Calculated properties

PET-MAD-S 1.6 (machine-learned potential) run on ordered YRh₂Al₀.₅Ga₁.₅ (Amm2, #38) finished: formation energy = -0.92 eV atom⁻¹
r2SCAN+rVV10 run on CoTeMoO₆ (P2₁2₁2, #18) (remark: not the ground state) finished: formation energy = -1.60 eV atom⁻¹
r2SCAN meta-GGA run on ordered Ba₀.₅Ca₀.₅OHCl (P3m1, #156) finished: formation energy = -2.29 eV atom⁻¹
r2SCAN+rVV10 run on K2AmCl6 (P21/c) finished: formation energy = -2.13 eV atom⁻¹
r2SCAN meta-GGA run on Be2GeON2 (Cmc21) finished: formation energy = -1.45 eV atom⁻¹
r2SCAN meta-GGA run on Li3RaAs2 (C2/m) finished: formation energy = -0.94 eV atom⁻¹
r2SCAN meta-GGA run on Ti₅NbRu₄ intermetallic (P4/mmm, #123) finished: formation energy = -0.66 eV atom⁻¹
r2SCAN meta-GGA run on CaNi₆Cu₆ intermetallic (Immm, #71) finished: formation energy = -0.01 eV atom⁻¹